| compound | symmetry | functional | density [g/cm^3] | cohesive energy of the solid [eV/atom] | density of states at the Fermi level [per eV per atom] |
|---|---|---|---|---|---|
| YNiZn$_{4}$ | P-6m2 | r2SCAN meta-GGA | 7.19 | 2.82 | 0.51 |